Within mBEEF, 1T-VS2 is found to have an electronic DOS in a window of about ±0.4 eV centered on the Fermi energy of 0.533 states/eV per atom, an electron spin polarization in an energy window around EF of 82.44 % and a largest local spin magnetic moment μ_spin of 1.310 μB.
Within r2SCAN shifted to the HSE06 gap, B2 Cu5 O10 Sn1 (P21/c) is found to have a n∞ of 2.01, an ε∞ of 4.04, a refractive index at 589 nm of 2.08, a Δn(λ → ∞) of 0.193, a birefringence (λ = 589 nm) of 0.227 and a Vd of 18.
Be2 Ge1 O7 Y2 (P-421m) was studied in DFT-HSE06, where its calculated Eg equals 6.44 eV.
Within DFT-r2SCAN, LaNi9Si3 (C2/m) is found to have an atomic volume of 12.2 Å³ per atom.
Nb4AlC2 (Cmcm) was studied in DFT-r2SCAN, where its bulk modulus equals 215 GPa.
WSe3 (tungsten selenide) (Im-3) (under biaxial strain of -3% in the (001) plane, other dimensions fixed) was studied in GFN1-xTB (tight binding), where its lowest optical-branch frequency at the BZ center (negative for an imaginary mode) equals 101.4 cm^-1.
Within DFT-r2SCAN, Ba2Mg3Cd intermetallic (P63/mmc) is found to have an electric field gradient Vzz at Ba of 2.17 ×10²¹ V/m², an EFG asymmetry parameter η at the Ba site of 0.00, an absolute value of eQV_zz/h at the barium nucleus of 12.4 MHz, a Ba NQR frequency ν_NQR (highest line) of 6.18 MHz, an electric field gradient Vzz at Mg of -0.06 ×10²¹ V/m² and an EFG asymmetry parameter η at the Mg site of 0.49.
Within DFT-r2SCAN, the (001) facet of Y3ZrZn4 intermetallic (P4/mmm) (Zn-terminated, with Y, Zn and Zr beneath) is found to have a work function Φ of 4.25 eV.
Within r2SCAN+rVV10, KNa2ScBr6 (potassium sodium scandium bromide) (R3) is found to have an electric field gradient Vzz at K of 0.51 ×10²¹ V/m², an EFG asymmetry parameter η at the K site of 0.00, an absolute value of eQV_zz/h at the potassium nucleus of 0.750 MHz, a K NQR frequency ν_NQR (highest line) of 0.375 MHz, an electric field gradient Vzz at Sc of -0.23 ×10²¹ V/m² and an EFG asymmetry parameter η at the Sc site of 0.00.
Within DFT-r2SCAN, Zr3Pd4P3 (zirconium palladium phosphide) (Pnma) is found to have a volume-normalized absorption cross section of a small nanosphere in water (400–700 nm) of 12 μm²/μm³ and a volume-normalized absorption cross section of a small nanosphere in water (700–1350 nm) of 4.1 μm²/μm³.
CsLaIn2I6 (cesium lanthanum indium iodide) (R3) was studied in DFT-PBEsol (remark: doubtful: two programs disagree under PBEsol), where its CBM effective mass equals 7.74 mₑ.
EuNi9Ge4 (europium nickel germanide) (I4/mcm) was studied in DFT-r2SCAN, where its nearest-neighbour Ni–Ge distance equals 2.36 Å, its nearest-neighbour Ni–Ni distance equals 2.39 Å and its nearest-neighbour Eu–Ni distance equals 3.23 Å.
Within vdW-DF-C09, the point defect Zn_Ga (site 3 of 3) in Y2Au3Ga4Al intermetallic (C222) (site fraction 1/12) (remark: doubtful: it includes the strain energy of another functional's geometry) is found to have a ΔE_sub of 0.28 eV.
Within DFT-r2SCAN, Cu3MgV4O14 (copper magnesium vanadium oxide) (P1) is found to have a CBM effective mass of 4.00 mₑ.
Within DFT-r2SCAN, Co4SnSe8 (cobalt tin selenide) (F-43m) is found to have a 3d orbital population per Co atom (occupied states) of 7.7, a centroid of the occupied Co 3d PDOS (E_VBM = 0) of -1.34 eV, a 5s orbital population per Sn atom (occupied states) of 1.4, a centroid of the occupied Sn 5s PDOS (E_VBM = 0) of -8.13 eV, a 5p orbital population per Sn atom (occupied states) of 2.0 and a 4p orbital population per Se atom (occupied states) of 4.4.
Conduction-band electrons in GaS2 (gallium sulfide) (P-1) was studied in HSE06+SOC, where its maximum power factor per unit relaxation time (PF/τ) at 300 K equals 14 ×10¹⁰ W/(m K² s), its maximum power factor per unit relaxation time (PF/τ) at 600 K equals 36 ×10¹⁰ W/(m K² s) and its maximum power factor per unit relaxation time (PF/τ) at 900 K equals 56 ×10¹⁰ W/(m K² s).
N on O's site in α-SrSiO3 (C2/c) (site 8f at 0.11 0.31 0.75) was studied in r2SCAN with HSE06 band edges (remark: further charges may be stable), where its ZPL energy for electron capture by the 0 charge state equals 3.95 eV, its relaxation energy E_rel (electron capture, initial charge 0) equals 1.29 eV, its mean phonon energy ħω for electron capture at q = 0 equals 78 meV, its S (Huang–Rhys, lower bound) for e⁻ capture at q = 0 equals 16.5 and its emission maximum assuming radiative electron capture by a center of charge 0 equals 2.66 eV.
V2W2Cl9 (P1) was studied in DFT-r2SCAN, where its mass density equals 3.86 g/cm³ and its atomisation energy per atom equals 4.02 eV atom⁻¹.
Within DFT-HSE06, N1 S2 V6 (C2/m) is found to have a calculated Eg of 0.00 eV.
Within DFT-r2SCAN, monoclinic Ga2S3 (Cc) is found to have a powder SHG coefficient of 8.90 pm/V, a maximum SHG coefficient d for parallel pump and harmonic polarizations of 18.8 pm/V and a Miller's ratio of 0.100 pm/V.
Within HSE06+SOC, conduction-band electrons in Ba3P14 (barium phosphide) (P21/c) is found to have a Seebeck coefficient (1e+18 cm⁻³ doping, 600 K) of -666 uV/K, a Seebeck coefficient (1e+19 cm⁻³ doping, 600 K) of -469 uV/K, a Seebeck coefficient (1e+20 cm⁻³ doping, 600 K) of -277 uV/K and a Seebeck coefficient (1e+21 cm⁻³ doping, 600 K) of -105 uV/K.
Within r2SCAN+rVV10, ReH6Cl12 (P-1) is found to have an E above hull of 21 meV atom⁻¹, an atomisation energy per atom of 2.66 eV atom⁻¹, a mass density of 2.60 g/cm³ and a formation enthalpy with spin-orbit coupling of -0.675 eV atom⁻¹.
Within DFT-HSE06, Ta6CrMo5 intermetallic (Immm) ((010) biaxial strain, ε = +3%) is found to have an electronic DOS in a window of about ±0.4 eV centered on the Fermi energy of 0.679 states/eV per atom, a strain energy Es of 35.15 meV atom⁻¹ and a mean in-plane normal stress in the tension-positive convention of 11.30 GPa.
Within DFT-PBEsol, the point defect Ti_Te^{0} in TiPd9Te2 (titanium palladium telluride) (P4/mmm) (24-atom simulation cell) is found to have an electronic DOS in a window of about ±0.4 eV centered on the Fermi energy of 0.674 states/eV per atom.